DFT results

| Compound | Space group | Case | Method | Frequency below which heat is carried (50%) [cm-1] | Frequency below which heat is carried (90%) [cm-1] |
|---|---|---|---|---|---|
| L12 NbRu3 | Pm-3m | at 600 K | r²SCAN | 129 | 169 |
| SrMn(PO4)2 | P-3 | at 300 K | r2SCAN+U | 120 | 436 |
| HfS3Sn | Pnma | for T = 600 K | r2SCAN+rVV10 | 37 | 111 |
| Na2Dy2B2TeO10 | P21/c | at 600 K | r²SCAN | 55 | 316 |
| O7Si2SrZr | P21/c | for T = 300 K | r²SCAN | 53 | 164 |
| IrSb2 | P21/c | at 600 K | r²SCAN | 59 | 118 |
| ScAlO3 perovskite | Pnma | at 300 K | r²SCAN | 110 | 348 |
| BLa3O9W | P63 | for T = 300 K | r²SCAN | 43 | 264 |
| vanadium(IV) oxide | P-1 | for T = 600 K | r2SCAN+U | 82 | 401 |
| SnAs2O4 | P21/c | at 300 K | r²SCAN | 30 | 387 |
| CrGeSe3 | R-3 | at 300 K | r2SCAN+rVV10 | 47 | 78 |
| BaLiP | P63/mmc | for T = 600 K | r2SCAN+rVV10 | 44 | 172 |
| O6SbScTi | P-31c | for T = 300 K | r²SCAN | 74 | 223 |
| In2Te4V | P-3m1 | for T = 300 K | r2SCAN+rVV10 | 33 | 68 |
| O4V2Zn | I41/a | for T = 600 K | r2SCAN+U | 72 | 209 |
| SrCa2Te3 | Immm | at 300 K | r2SCAN+rVV10 | 47 | 92 |
| Ga6O14Sr5 | P21/c | for T = 300 K | r²SCAN | 46 | 242 |
| CaGa4O8Sr | Imm2 | for T = 300 K | r²SCAN | 57 | 271 |
| Cr4SnS8 | F-43m | at 300 K | r²SCAN | 55 | 108 |
| tetragonal scheelite BiVO4 | I41/a | at 300 K | r²SCAN | 128 | 377 |
| IrMg3O6 | R-3 | for T = 600 K | r²SCAN | 69 | 211 |
| TiPN3 | Amm2 | at 600 K | r²SCAN | 170 | 520 |
| CaHfO6W | P-31c | for T = 300 K | r²SCAN | 55 | 182 |
| Sc5Si3 | P63/mcm | for T = 600 K | r²SCAN | 89 | 195 |
| columbite-type NiV2O6 | Pbcn | at 600 K | r2SCAN+U | 82 | 254 |
| BaFNSr | R3m | for T = 300 K | r²SCAN | 61 | 159 |
| Ca5Ga2N4 | Cmce | for T = 600 K | r²SCAN | 60 | 194 |
| SbOSe | C2 | at 300 K | r2SCAN+rVV10 | 40 | 163 |
| AuGaO2 | P63/mmc | at 300 K | r²SCAN | 76 | 200 |
| Cu8O7 | Cm | at 300 K | r²SCAN | 56 | 123 |
| As3MnSr3 | Pnma | for T = 300 K | r2SCAN+rVV10 | 43 | 96 |
| O6ScV2 | Cm | for T = 300 K | r2SCAN+U | 81 | 439 |